r2SCAN gives CuAu6Zn8 (R-3) an interband ε_2 averaged over 800–2500 nm of 26.
r2SCAN predicts that MgZr5In4 (P4/mmm) has an interband ε_2 averaged over 800–2500 nm of 26.
r2SCAN gives Cr4Al3 (I4/mmm) an interband ε_2 averaged over 800–2500 nm of 18.
r2SCAN predicts that TiIr4Zn2Ge (P4/mmm) has an interband ε_2 averaged over 800–2500 nm of 23.
r2SCAN predicts that Sc5PtIn4 (P4/mmm) has an interband ε_2 averaged over 800–2500 nm of 26.
r2SCAN gives Hf4NbAl3 (P4/mmm) an interband ε_2 averaged over 800–2500 nm of 34.
r2SCAN predicts that La5RuSn3 (P63/mcm) has an interband ε_2 averaged over 800–2500 nm of 31.
r2SCAN predicts that TaNbNiP (P21/m) has an interband ε_2 averaged over 800–2500 nm of 31.
r2SCAN gives Th4Si3S (I4/mmm) an interband ε_2 averaged over 800–2500 nm of 13.
r2SCAN predicts that Nb4MoGe3 (I4/mcm) has an interband ε_2 averaged over 800–2500 nm of 40.
r2SCAN predicts that HfCrAl5 (P4/mmm) has an interband ε_2 averaged over 800–2500 nm of 21.
r2SCAN predicts that Y3Au4 (R-3) has an interband ε_2 averaged over 800–2500 nm of 55.